Simulation summary

crystal, symmetry, theory, result
MgMo2O5, Cmcm, r2SCAN+U shifted to the HSE06 gap, refractive index at long wavelengths 2.20; electronic permittivity 4.85; refractive index at 589 nm 2.54; birefringence at long wavelengths 0.226; birefringence at 589 nm 0.580; onset of direct absorption at 1 per μm 2.01 eV
Cu2O3, R-3c, r2SCAN shifted to the HSE06 gap, refractive index at long wavelengths 3.75; electronic permittivity 14.1; refractive index at 589 nm 5.42; birefringence at long wavelengths 0.022; birefringence at 589 nm 0.464; onset of direct absorption at 1 per μm 2.22 eV
Mg2CaAsN, P4/mmm, r2SCAN shifted to the HSE06 gap, refractive index at long wavelengths 3.16; electronic permittivity 10.0; refractive index at 589 nm 3.29; birefringence at long wavelengths 0.420; birefringence at 589 nm 0.180; onset of direct absorption at 1 per μm 0.71 eV
Sb2Si3O9, P6_3/m, r2SCAN+rVV10 shifted to the HSE06 gap, refractive index at long wavelengths 1.79; electronic permittivity 3.20; refractive index at 589 nm 1.81; birefringence at long wavelengths 0.068; birefringence at 589 nm 0.075; Abbe number 42